{"formula": "L12 MgAl₃", "case": "in the unit cell of MgGa₃", "xc": "r2SCAN", "mean nearest-neighbour distance [Å]": 2.933, "average distance from the Al site to its 12 nearest neighbors [Å]": 2.933}
{"formula": "Ta4GaGeC2", "sg": "P-6m2", "case": "(11-20) surface, 6.3 Å film", "xc": "r2SCAN", "mean nearest-neighbour distance [Å]": 2.238, "slab thickness d between the centres of the outermost atoms [Å]": 5.245, "shortest interatomic distance [Å]": 2.057}
{"formula": "ZrCu2Pb", "sg": "P63/mmc", "case": "on the lattice of ZrCu2Sn", "xc": "r2SCAN", "mean nearest-neighbour distance [Å]": 2.553, "average distance from the Pb site to its 6 nearest neighbors [Å]": 2.641}
{"formula": "Sn3SSe2", "sg": "C2/c", "case": "on the lattice of Pb3SSe2", "xc": "r2SCAN", "mean nearest-neighbour distance [Å]": 2.887, "average distance from the Sn site to its 6 nearest neighbors [Å]": 3.061}